[r²SCAN] Ba8RhPd2Ag (P2/m): nearest neighbours (Ba–Rh) = 3.07 Å, nearest neighbours (Ba–Pd) = 3.16 Å, nearest neighbours (Ba–Ag) = 3.32 Å